Simulation summary

- orthorhombic Ti2CrCN2 (Immm): PBEsol (remark: another spin order may be lower) total magnetic moment 2.00 μB/formula unit